Calculated properties

Crystal; Space group; Functional; Result
SnPbGe2; Cc; GGA-PBEsol; unit cell volume (32 atoms) 953.7 Å³
InGaTe; No. 156; vdW-DF3-opt2; unit cell volume (Z = 1) 84.16 Å³
Ir₄CuNi₃; No. 38; GGA-PBEsol; "unit cell volume 200.9 Å³; number of formula units Z 2; volume per atom 12.55 Å³"
YZrN2; R-3m; r²SCAN; "unit cell volume (hexagonal axes) 157.8 Å³; number of atoms in the cell 12; volume per atom 13.15 Å³"
Cd3HgTe4; Pmm2; GGA-PBEsol; "unit cell volume 274.0 Å³; number of formula units Z 1; volume per atom 34.24 Å³"
Sr₂N₂Cl; No. 15; HSE; "unit cell volume 400.4 Å³; number of atoms in the cell 20"
Ga₂Al₂BP₅; No. 8; GGA-PBEsol; unit cell volume (Z = 2) 365.9 Å³
Ge₂S₃Se; No. 6; r²SCAN+D3(BJ); "unit cell volume 122.7 Å³; number of formula units Z 1; volume per atom 20.45 Å³"
LiNbO3; C2/m; GGA-PBE; "unit cell volume 251.5 Å³; number of formula units Z 4; volume per atom 12.57 Å³"
RhVS₃; No. 161; r²SCAN+rVV10; "unit cell volume (hexagonal axes, Z = 6) 499.8 Å³; volume per atom 16.66 Å³"
CsGa₄O(OH)₃F₈; No. 8; r²SCAN; "unit cell volume (Z = 2) 530.0 Å³; volume per atom 13.25 Å³"
CuMnO₂; No. 15; r²SCAN+U; "unit cell volume 182.6 Å³; number of formula units Z 4"
Ni₃Sb₂; No. 72; SevenNet-0 (machine-learned potential); "unit cell volume 322.6 Å³; number of atoms in the cell 20; volume per atom 16.13 Å³"
FeCoSn₂; No. 10; r²SCAN; "unit cell volume 212.3 Å³; number of atoms in the cell 12"
I; I4/mmm; r²SCAN+D3(BJ); "unit cell volume 76.94 Å³; number of atoms in the cell 2"
Sb₂SSeI₂; No. 26; MACE-MPA-0+D3(BJ) (machine-learned potential); "unit cell volume (Z = 2) 371.5 Å³; volume per atom 30.96 Å³"